Calculated properties

melt-quenched amorphous (In2O3)0.328(SnO2)0.54(Ga2O3)0.131 by r2SCAN with HSE06's shift (remark: a learned potential made the glass) → RI at 633 nm 2.075
melt-quenched amorphous C40Si38H22 (ρ = 1.914 g/cm³) by r2SCAN with HSE06's shift (remark: a learned potential made the glass; this method failed a lab check: refractive index) → RI at 633 nm 2.238
melt-quenched amorphous (ZnO)0.702(SiO2)0.234(Ga2O3)0.064 by r2SCAN with HSE06's shift (remark: a learned potential made the glass) → RI at 633 nm 1.823
melt-quenched amorphous (In2O3)0.454(ZnO)0.462(Ga2O3)0.085 by r2SCAN with HSE06's shift (remark: a learned potential made the glass) → RI at 633 nm 2.108